DFT results

Calculations on Ag6TaVS8 (P-4m2) with r2SCAN+rVV10 shifted to the HSE06 gap yield a refractive index at long wavelengths of 2.34, an electronic permittivity of 5.49, a refractive index at 589 nm of 2.66, a birefringence at long wavelengths of 0.000, a birefringence at 589 nm of 0.002 and an onset of direct absorption at 1 per μm of 2.12 eV.
With r2SCAN+rVV10, we obtain for NaGeI3 (#11) a theoretical band gap of 2.38 eV.